With DFT-r2SCAN, we obtain for Sc4AgIn3 (P4/mmm) a PDOS(EF) of scandium 3d orbitals per eV per atom of Sc of 0.92, a PDOS(EF) of silver 4d orbitals per eV per atom of Ag of 0.078, a PDOS(EF) of indium 5s orbitals per eV per atom of In of 0.026 and a PDOS(EF) of indium 5p orbitals per eV per atom of In of 0.19.

Calculations on Co2Sn2Y (P2_1/m) with DFT-r2SCAN yield a PDOS(EF) of yttrium 4d orbitals per eV per atom of Y of 0.51, a PDOS(EF) of cobalt 3d orbitals per eV per atom of Co of 0.92, a PDOS(EF) of tin 5s orbitals per eV per atom of Sn of 0.033 and a PDOS(EF) of tin 5p orbitals per eV per atom of Sn of 0.23.

Calculations on Sr6Bi2AsSe (P21/c) with r²SCAN+rVV10 yield a PDOS(EF) of strontium 4d orbitals per eV per atom of Sr of 0.30, a PDOS(EF) of bismuth 6s orbitals per eV per atom of Bi of 0.012, a PDOS(EF) of bismuth 6p orbitals per eV per atom of Bi of 0.087, a PDOS(EF) of arsenic 4s orbitals per eV per atom of As of 0.007, a PDOS(EF) of arsenic 4p orbitals per eV per atom of As of 0.034 and a PDOS(EF) of selenium 4p orbitals per eV per atom of Se of 0.018.

With DFT-r2SCAN, we obtain for NiPt2Ge3 (C2/m) a PDOS(EF) of nickel 3d orbitals per eV per atom of Ni of 0.44, a PDOS(EF) of platinum 5d orbitals per eV per atom of Pt of 0.26, a PDOS(EF) of germanium 4s orbitals per eV per atom of Ge of 0.061 and a PDOS(EF) of germanium 4p orbitals per eV per atom of Ge of 0.34.

Calculations on perovskite EuNiO3 (Pnma) with r²SCAN+U yield a PDOS(EF) of europium 5d orbitals per eV per atom of Eu of 0.012, a PDOS(EF) of europium 4f orbitals per eV per atom of Eu of 0.36, a PDOS(EF) of nickel 3d orbitals per eV per atom of Ni of 0.14 and a PDOS(EF) of oxygen 2p orbitals per eV per atom of O of 0.12.

Calculations on C45H27EuO6 (P1) with r²SCAN+rVV10 yield a PDOS(EF) of europium 5d orbitals per eV per atom of Eu of 0.025, a PDOS(EF) of europium 4f orbitals per eV per atom of Eu of 4.05, a PDOS(EF) of hydrogen 1s orbitals per eV per atom of H of 0.00, a PDOS(EF) of carbon 2p orbitals per eV per atom of C of 0.13 and a PDOS(EF) of oxygen 2p orbitals per eV per atom of O of 0.078.

Calculations on Au2FeNi (P4mm) with DFT-r2SCAN yield a PDOS(EF) of iron 3d orbitals per eV per atom of Fe of 0.53, a PDOS(EF) of nickel 3d orbitals per eV per atom of Ni of 0.45 and a PDOS(EF) of gold 5d orbitals per eV per atom of Au of 0.090.

Calculations on MgAg3Al3 (R-3) with DFT-r2SCAN yield a PDOS(EF) of silver 4d orbitals per eV per atom of Ag of 0.048 and a PDOS(EF) of aluminum 3p orbitals per eV per atom of Al of 0.36.

Calculations on Ca3BiO6 (R-3) with DFT-r2SCAN yield a PDOS(EF) of calcium 3d orbitals per eV per atom of Ca of 0.069, a PDOS(EF) of bismuth 6s orbitals per eV per atom of Bi of 0.002, a PDOS(EF) of bismuth 6p orbitals per eV per atom of Bi of 0.005 and a PDOS(EF) of oxygen 2p orbitals per eV per atom of O of 1.06.

With DFT-r2SCAN, we obtain for In2Mg5 (Cmcm) a PDOS(EF) of indium 5s orbitals per eV per atom of In of 0.10 and a PDOS(EF) of indium 5p orbitals per eV per atom of In of 0.39.

With DFT-r2SCAN, we obtain for BaPd2Sr2 (P4/mbm) a PDOS(EF) of barium 5d orbitals per eV per atom of Ba of 0.41, a PDOS(EF) of strontium 4d orbitals per eV per atom of Sr of 0.19 and a PDOS(EF) of palladium 4d orbitals per eV per atom of Pd of 0.054.

Calculations on Bi2Cs2In (C2/m) with r²SCAN+rVV10 yield a PDOS(EF) of indium 5s orbitals per eV per atom of In of 0.085, a PDOS(EF) of indium 5p orbitals per eV per atom of In of 0.17, a PDOS(EF) of bismuth 6s orbitals per eV per atom of Bi of 0.015 and a PDOS(EF) of bismuth 6p orbitals per eV per atom of Bi of 0.54.

With DFT-r2SCAN, we obtain for IrNiSnZr (F-43m) a PDOS(EF) of zirconium 4d orbitals per eV per atom of Zr of 0.66, a PDOS(EF) of nickel 3d orbitals per eV per atom of Ni of 1.15, a PDOS(EF) of iridium 5d orbitals per eV per atom of Ir of 0.52, a PDOS(EF) of tin 5s orbitals per eV per atom of Sn of 0.039 and a PDOS(EF) of tin 5p orbitals per eV per atom of Sn of 0.36.

With DFT-r2SCAN, we obtain for Zr3Pd3In2Al (Amm2) a PDOS(EF) of zirconium 4d orbitals per eV per atom of Zr of 0.60, a PDOS(EF) of palladium 4d orbitals per eV per atom of Pd of 0.13, a PDOS(EF) of indium 5s orbitals per eV per atom of In of 0.019, a PDOS(EF) of indium 5p orbitals per eV per atom of In of 0.13 and a PDOS(EF) of aluminum 3p orbitals per eV per atom of Al of 0.13.

Calculations on CLu2Te (P6_3/mmc) with DFT-r2SCAN yield a PDOS(EF) of lutetium 5d orbitals per eV per atom of Lu of 0.15, a PDOS(EF) of lutetium 4f orbitals per eV per atom of Lu of 0.001, a PDOS(EF) of carbon 2p orbitals per eV per atom of C of 0.038, a PDOS(EF) of tellurium 5s orbitals per eV per atom of Te of 0.001 and a PDOS(EF) of tellurium 5p orbitals per eV per atom of Te of 0.12.

Calculations on Pd4Ti3 (R-3) with DFT-r2SCAN yield a PDOS(EF) of titanium 3d orbitals per eV per atom of Ti of 1.26 and a PDOS(EF) of palladium 4d orbitals per eV per atom of Pd of 0.19.

With DFT-r2SCAN, we obtain for Pd2Si (R-3m) a PDOS(EF) of palladium 4d orbitals per eV per atom of Pd of 0.13 and a PDOS(EF) of silicon 3p orbitals per eV per atom of Si of 0.25.

With DFT-r2SCAN, we obtain for Nb5Pd4As4 (I4/m) a PDOS(EF) of niobium 4d orbitals per eV per atom of Nb of 0.72, a PDOS(EF) of palladium 4d orbitals per eV per atom of Pd of 0.25, a PDOS(EF) of arsenic 4s orbitals per eV per atom of As of 0.015 and a PDOS(EF) of arsenic 4p orbitals per eV per atom of As of 0.098.

With DFT-r2SCAN, we obtain for RuY2Zn6 (P-3m1) a PDOS(EF) of yttrium 4d orbitals per eV per atom of Y of 1.14, a PDOS(EF) of ruthenium 4d orbitals per eV per atom of Ru of 0.72 and a PDOS(EF) of zinc 3d orbitals per eV per atom of Zn of 0.012.

With DFT-r2SCAN, we obtain for CeB2C (R-3m) a PDOS(EF) of cerium 5d orbitals per eV per atom of Ce of 0.23, a PDOS(EF) of cerium 4f orbitals per eV per atom of Ce of 1.64, a PDOS(EF) of boron 2p orbitals per eV per atom of B of 0.076 and a PDOS(EF) of carbon 2p orbitals per eV per atom of C of 0.088.

With DFT-r2SCAN, we obtain for Ni3Pt (Pnma) a PDOS(EF) of nickel 3d orbitals per eV per atom of Ni of 0.72 and a PDOS(EF) of platinum 5d orbitals per eV per atom of Pt of 0.41.

With r²SCAN+rVV10, we obtain for SbTe3Y4 (I4/mmm) a PDOS(EF) of yttrium 4d orbitals per eV per atom of Y of 0.82, a PDOS(EF) of antimony 5s orbitals per eV per atom of Sb of 0.005, a PDOS(EF) of antimony 5p orbitals per eV per atom of Sb of 0.095, a PDOS(EF) of tellurium 5s orbitals per eV per atom of Te of 0.007 and a PDOS(EF) of tellurium 5p orbitals per eV per atom of Te of 0.075.

With DFT-r2SCAN, we obtain for Zr6FeP2 (P-62m) a PDOS(EF) of zirconium 4d orbitals per eV per atom of Zr of 0.74, a PDOS(EF) of iron 3d orbitals per eV per atom of Fe of 0.77 and a PDOS(EF) of phosphorus 3p orbitals per eV per atom of P of 0.076.

Calculations on InLa (Cmcm) with DFT-r2SCAN yield a PDOS(EF) of lanthanum 5d orbitals per eV per atom of La of 0.52, a PDOS(EF) of lanthanum 4f orbitals per eV per atom of La of 0.061, a PDOS(EF) of indium 5s orbitals per eV per atom of In of 0.026 and a PDOS(EF) of indium 5p orbitals per eV per atom of In of 0.19.